Simulation summary

With r²SCAN, we obtain for Be4Zr3Si2 (P-62m) a G-modulus of 115 GPa and an elastic modulus of 270 GPa.

Calculations on Ga2Cu3Pt4 (C2/m) with r²SCAN yield a G-modulus of 50.8 GPa, an elastic modulus of 141 GPa, a Poisson's ratio ν of 0.38, a volumetric mass density of 14.9 g cm⁻³, a bulk modulus −V(∂P/∂V) of 201 GPa and an A^U of 4.7.

With r²SCAN+rVV10, we obtain for GaNaTe2 (I4/mcm) a G-modulus of 11 GPa and an elastic modulus of 28 GPa.

With r²SCAN, we obtain for GaZn3Au4La2 (P-4m2) a G-modulus of 10.8 GPa, an elastic modulus of 31.4 GPa, a Poisson's ratio ν of 0.45, a volumetric mass density of 10.7 g cm⁻³, a bulk modulus −V(∂P/∂V) of 97.0 GPa and an A^U of 24.